According to r2SCAN+rVV10 with HSE06 band edges, a N atom occupying a Te lattice site (N$_{\mathrm{Te}}$) in Cu$_2$HgGeTe$_2$Se$_2$ in C2 has an acceptor level (0/−) above E$_v$ of 0.06 eV and an acceptor level (0/−) below E$_c$ of 0.36 eV.